Computed values

We ran r²SCAN+rVV10 on trigonal Mg2AlN2 in P-3m1, No. 164 and found that its average volume per atom is 12 Å³/atom.